First-principles data

Cu$_{2}$MgSe$_{4}$Sn (I$\bar{4}$), $\mathrm{V_{Mg}}$, in the growth that favours it most by r2SCAN with HSE06 band edges (remark: further charges may be stable) → defect formation enthalpy with the Fermi energy at midgap 1.28 eV
chalcopyrite BeN$_{2}$Si (I$\bar{4}$2d), $\mathrm{Al_{Si}}$, in the growth that favours it most by r2SCAN with HSE06 band edges (remark: further charges may be stable) → defect formation enthalpy with the Fermi energy at midgap 1.24 eV
BeP$_{4}$Si$_{2}$Zn (I$\bar{4}$), $\mathrm{Al_{Be}}$, in the growth that favours it most by r2SCAN with HSE06 band edges → defect formation enthalpy with the Fermi energy at midgap -0.04 eV
ordered W$_{0.5}$Mo$_{0.5}$S$_{2}$ (Amm2), $\mathrm{S_{Mo}}$, in the growth that favours it most by r2SCAN+rVV10 with HSE06 band edges → defect formation enthalpy with the Fermi energy at midgap 3.45 eV